With vdW-DF-C09, we obtain for a Sr atom occupying a Rb lattice site in tetragonal rubidium manganese bromide (Rb₂MnBr₄) (space group No. 139) (substitution level 1/8) (remark: doubtful) a total spin magnetic moment of the cell of 0.059 μ_B and a maximum site-projected spin moment of 4.225 μ_B.
With rVV10, we obtain for monoclinic strontium calcium iodide (SrCaI₄) (space group No. 10) (-1% (100) biaxial strain) a lowest Γ-point phonon frequency excluding acoustic modes (imaginary reported as negative) of 38.86 1/cm.
With GGA-PBEsol, we obtain for rhombohedral indium gallium antimonide (In₃GaSb₄) (space group No. 166) a cell volume per atom of 26 Å³/atom.
Calculations on C10H12O3N2 (space group P1) with r²SCAN+rVV10 yield a Pugh's ratio B/G of 1.56, a longitudinal speed of sound of 4.11 km/s, a sound velocity vT (shear mode) of 2.42 km/s, a mean sound velocity vm of 2.68 km/s, a Debye temperature θD of 373 K and a minimum lattice contribution to the thermal conductivity of 1.1 W/m·K.
Calculations on tetragonal scandium indium aluminum nitride (ScInAl₂N₄) (space group No. 115) with r²SCAN+rVV10 yield a directionally averaged hole effective mass (harmonic mean) of 1.007 mₑ.
Calculations on Pnma Fe3C(110) on P-3m1 Mg3Sb2(10-11) with r²SCAN+rVV10 with HSE06 band edges (remark: this method failed a lab check: a barrier's change between two metals on one substrate) yield an electron barrier height of 0.44 eV and a hole barrier height of 0.08 eV.
Calculations on triclinic C₁₇H₁₆N₂ (space group No. 2) with HSE yield a computed band gap Eg of 3.6 eV.
With r²SCAN, we obtain for AuScSnSeS2 (space group Cmcm) a cell volume per atom of 23 Å³/atom.
With r²SCAN, we obtain for tetragonal Pt-Ag compound Pt₃Ag (space group No. 123) a density of states at the Fermi level with spin-orbit coupling of 1.29 per eV per atom.
With r²SCAN, we obtain for monoclinic CaZnSiO₄·H₂O (space group No. 9) a vibrational free energy at 50 K of 124 meV/atom, a vibrational free energy at 100 K of 123 meV/atom, a vibrational free energy at 200 K of 116 meV/atom, a vibrational free energy at 298 K of 104 meV/atom, a vibrational free energy at 600 K of 35 meV/atom and a vibrational free energy at 1000 K of -104 meV/atom.
With r²SCAN, we obtain for orthorhombic MnMoNbZr₃Ge₃ (space group No. 31) a cell volume per atom of 18 Å³/atom.
Calculations on tetragonal Sc-Zr-Ti-Al compound ScZrTiAl (space group No. 129) with OFR2 yield a density of states within about 0.4 eV of the Fermi energy of 1.032 states/eV per atom.
With r²SCAN, we obtain for Ca2LuRuO6 (space group C2/m) an energy above the convex hull of 26 meV/atom, a cohesive energy of the solid of 5.90 eV/atom and a density of 5.97 g/cm^3.
With GW (G0W0@r²SCAN), we obtain for ZnBeS2 (space group I-42d) a computed band gap Eg of 4.7 eV.
With r²SCAN, we obtain for rhombohedral Sc₂H₄S (space group No. 166) a Vzz at the Sc nucleus of 1.63 ×10²¹ V/m², a quadrupole asymmetry parameter for scandium of 0.00, a magnitude of CQ(Sc) of 8.67 MHz, a highest nuclear quadrupole resonance frequency of scandium of 1.86 MHz, a Vzz at the S nucleus of 2.56 ×10²¹ V/m² and a quadrupole asymmetry parameter for sulfur of 0.00.
With r²SCAN+D4, we obtain for a (0001) slab of hexagonal niobium(IV) telluride (NbTe₂) (space group No. 194) a WF of 5.1 eV.
Calculations on trigonal gold tin indium antimonide (Au₂SnInSb) (space group No. 156) with r²SCAN yield an E_form of -0.1 eV/atom.
Calculations on ZrVSn (space group I4/mmm) with r²SCAN yield a magnitude of CQ(V) of 0.653 MHz, a highest nuclear quadrupole resonance frequency of vanadium of 0.140 MHz, a Vzz at the Sn nucleus of -0.17 ×10²¹ V/m² and a quadrupole asymmetry parameter for tin of 0.00.
With r²SCAN, we obtain for hexagonal Sc-Fe-Ru compound Sc₂Fe₃Ru (space group No. 194) a reflectance at 450 nm of 50 %, a reflectance at 550 nm of 53 %, a reflectance at 633 nm of 57 % and a reflectance at 650 nm of 59 %.
With r²SCAN, we obtain for In15Bi (space group P-6m2) a computed band gap Eg of 0.0 eV.
With PBEsol+DMFT, we obtain for tetragonal V-Al compound V₅Al (space group No. 123) a largest paramagnetic-state d-shell local moment at long times of 0.280 μ_B, a largest instantaneous d-shell magnetic moment of 1.946 μ_B and a quasiparticle mass enhancement of 1.295.
Calculations on monoclinic gallium aluminum telluride (GaAl₂Te₃) (space group No. 12) with r²SCAN+D3(BJ) yield a computed direct band gap of 1.741 eV.
Calculations on t-elemental selenium with r²SCAN with spin–orbit coupling (remark: The undoped crystal's own electrons and holes change the coefficient by 10 μV/K or more up to 10¹⁸ per cm³ at 900 K, and the second set's often at heavier doping and lower temperature too. Those values hang on the gap, and on giving electrons and holes the same relaxation time. r2SCAN usually makes a gap too narrow. HSE06 gives these bands a gap of 1.54 eV) yield an intrinsic Seebeck coefficient at 600 K with DOS scattering of -816 μV K⁻¹ and an intrinsic Seebeck coefficient at 900 K with DOS scattering of -507 μV K⁻¹.
Calculations on Ba2MnNpS5 (space group Cmc21) with r²SCAN+rVV10 yield a cell volume per atom of 26 Å³/atom.